{"compound": "Cd3SeTe2", "space_group": "I-4m2", "method": "MACE-MPA-0 (machine-learned potential)", "unit cell volume (Z = 2) [Å³]": 414.0}
{"compound": "SrNbNO2", "space_group": "Ima2", "method": "GGA-PBEsol", "unit cell volume (Z = 4) [Å³]": 259.5, "volume per atom [Å³]": 12.98}
{"compound": "UMo2Ir17", "space_group": "R-3m", "method": "r²SCAN", "unit cell volume (hexagonal axes) [Å³]": 883.8, "number of atoms in the cell": 60, "volume per atom [Å³]": 14.73}
{"compound": "NiSnF6", "space_group": "R-3", "method": "MS-PBEl", "unit cell volume (hexagonal axes) [Å³]": 341.6, "number of formula units Z": 3}
{"compound": "YbMn2Ge2", "space_group": "I4/mmm", "method": "GGA-PBEsol", "remark": "not the ground state", "unit cell volume [Å³]": 161.1, "number of atoms in the cell": 10}
{"compound": "Na2TlPO4", "space_group": "I-42m", "method": "SevenNet-l3i5 (machine-learned potential)", "unit cell volume (16 atoms) [Å³]": 244.8}
{"compound": "TeF6", "space_group": "R-3", "method": "r2SCAN+rVV10", "unit cell volume (hexagonal axes, 21 atoms) [Å³]": 288.3}
{"compound": "HfVS4", "space_group": "P-4m2", "method": "GGA-PBE", "unit cell volume [Å³]": 113.0, "number of atoms in the cell": 6}
{"compound": "Rb2MgHg2Se4", "space_group": "C2/m", "method": "r2SCAN+rVV10", "unit cell volume (Z = 2) [Å³]": 513.4}
{"compound": "Si6SnC2Ge3", "space_group": "Fmm2", "method": "r²SCAN", "unit cell volume [Å³]": 894.1, "number of formula units Z": 4, "volume per atom [Å³]": 18.63}
{"compound": "YMn2Co4Ge6", "space_group": "Cmmm", "method": "r²SCAN", "unit cell volume [Å³]": 367.6, "number of formula units Z": 2, "volume per atom [Å³]": 14.14}
{"compound": "K2RhO2F", "space_group": "P-3m1", "method": "GGA-PBEsol", "unit cell volume (Z = 1) [Å³]": 82.08}